Simulation summary

C14H4Br6N4 (P-1)
functional: r2SCAN+D3(BJ)
heat of formation: 0.03 eV per atom

CuCo2Zr2 (C2/c)
functional: HSE06
heat of formation: 0.04 eV per atom